orthorhombic SnZr2Y [Cmcm]; r²SCAN; mass per unit volume 6.29 g/cc; E_hull (compound itself excluded from the hull) -12 meV per atom; cohesive energy 5.23 eV/atom; electronic density of states at the Fermi level N(EF) 0.48 per eV per atom
tetragonal GaZr2 [I4/mcm]; r²SCAN; mass per unit volume 6.86 g/cc; E_hull (compound itself excluded from the hull) -13 meV per atom; cohesive energy 5.26 eV/atom; electronic density of states at the Fermi level N(EF) 0.84 per eV per atom
orthorhombic Ga4CaBaO8 [Imm2]; r²SCAN; mass per unit volume 4.96 g/cc; E_hull (compound itself excluded from the hull) -8 meV per atom; cohesive energy 5.16 eV/atom
amorphous La49Hf32Al19 oxide; r2SCAN+rVV10 (remark: a learned potential made the glass); mass density ρm 6.697 g/cc; Young's modulus 98.669 GPa; avg. CN of cations 6.115; average bond length 2.276 Å; formation energy -3.653 eV/atom
Zn2MoSiN4 [R3m]; r²SCAN; mass per unit volume 6.13 g/cc; E_hull (compound itself excluded from the hull) 207 meV per atom; cohesive energy 4.55 eV/atom
orthorhombic GaScSb2 [Pmn21]; r2SCAN+rVV10; mass per unit volume 5.52 g/cc; E_hull (compound itself excluded from the hull) 150 meV per atom; cohesive energy 3.73 eV/atom; electronic density of states at the Fermi level N(EF) 0.17 per eV per atom
rhombohedral Al4MoC3 [R-3m]; r²SCAN; mass per unit volume 4.05 g/cc; E_hull (compound itself excluded from the hull) 71 meV per atom; cohesive energy 5.52 eV/atom; electronic density of states at the Fermi level N(EF) 0.16 per eV per atom
trigonal NaSbTeO6 [P-31c]; r²SCAN; mass per unit volume 5.06 g/cc; E_hull (compound itself excluded from the hull) -51 meV per atom; cohesive energy 4.01 eV/atom
melt-quenched amorphous In0.57Ga0.33Al0.1O1.5; r2SCAN+rVV10 (remark: a learned potential made the glass); dens. 6.05 g/cc
monoclinic V4Ca3SrO12 [Pm]; r2SCAN+U+rVV10; mass per unit volume 4.61 g/cc; E_hull (compound itself excluded from the hull) 15 meV per atom
a-Fe0.76Hf0.12B0.12; r²SCAN (remark: a learned potential made the glass); mass density ρm 8.860 g/cc; mean coordination number ⟨r⟩ 12.3; average bond length 2.585 Å; formation energy 0.0222 eV/atom
a-Fe0.57Hf0.13B0.3; r²SCAN (remark: a learned potential made the glass); mass density ρm 8.754 g/cc; formation energy -0.085 eV/atom